Calculated properties

* Sm₂SiO₄Te (Pbcm): r2SCAN shifted to the HSE06 gap RI at 589 nm (along a) 2.50, index of refraction along b at a wavelength of 589 nm 2.54, n (E ∥ c, λ = 589 nm) 2.45
* Fe₃Ni₈ (C2/m), (110) surface plane, 9.5 Å thin film: r²SCAN vacuum work function 4.25 eV
* rock salt chromium monocarbide, under biaxial strain of -1.6% in the (110) plane: SOGGA magnetic moment 0.12 Bohr magnetons per atom
* La2Rh4ZnP3 (P-4m2): r²SCAN electronic density of states at the Fermi level N(EF) 0.52 per eV per atom
* WCo₃ (I4/mmm): r2SCAN+SOC MAE/V -0.72 MJ/m³, magnetic anisotropy energy (MAE) -0.10 meV per magnetic atom
* La₂ZnGa (Fm3̄m): r²SCAN reflection dip wavelength λ_dip 580 nm, R at the reflectance dip 59 %
* Y8P3Te4Se (R-3m), La substituting for Y (next to 3 P and 3 Te), 1 in 16: GGA-PBEsol substitutional energy 0.02 eV
* BeCdSi₂As₄ (I4̄): r²SCAN mean Bader charge on beryllium atoms 1.57 e, mean Bader charge on cadmium atoms 0.52 e, mean Bader charge on silicon atoms 1.30 e, mean Bader charge on arsenic atoms -1.17 e
* Ge–Al₀.₆₈₇₅Ga₀.₃₁₂₅As₀.₅P₀.₅ heterointerface, strained to Ge (110): HSE06+SOC barrier height for holes going from the first layer to the second layer 1.208 eV, calculated band gap of the first layer 0.716 eV, calculated band gap of the second layer 1.982 eV
* MgFe₂O(PO₄)₂ (Pnma): r2SCAN+U electron DOS mass mde 6.4 m_e, effective density of states at the conduction band edge at 300 K 4.1e+20 per cm³, energy separation to the next conduction band of the same spin 0.00 eV, energy distance to the bottom of the conduction band of opposite spin 0.60 eV, hole mass 5.2 m_e, hole DOS mass mdh 12 m_e
* Y₅PtAg₂ (Pbam): r²SCAN plasma energy 2.22 eV, rms electron group velocity at EF 2.29 ×10⁵ m/s, electrical resistivity times electron MFP 24.8 ×10⁻¹⁶ Ω m², lowest plasma frequency ωp 1.51 eV, max. plasma freq. 2.64 eV, ρλ along the most favorable axis 19.6 ×10⁻¹⁶ Ω m²
* ScTa(PO₄)₂(SO₄) (Cc): r²SCAN shortest S–O bond length 1.44 angstrom, shortest P–O bond length 1.49 angstrom, shortest Ta–O bond length 1.89 angstrom, shortest Sc–O bond length 2.02 angstrom